First-principles data

When YZrIr2Al in I-4m2 is calculated with HSEsol+SOC, the cell volume is 193.4 Å³, the number of formula units Z is 2 and the volume per atom is 19.34 Å³.
When Ti2HfSc5N8 in P2/m is calculated with r²SCAN, the cell volume is 173.6 Å³, the number of formula units Z is 1 and the volume per atom is 10.85 Å³.
We ran r²SCAN on OsTb3O7 in Cmcm and found that its cell volume is 568.0 Å³ and its number of atoms in the cell is 44.
We ran r2SCAN+U on HfCoMg30O32 in P4/mmm and found that its cell volume (Z = 1) is 605.4 Å³.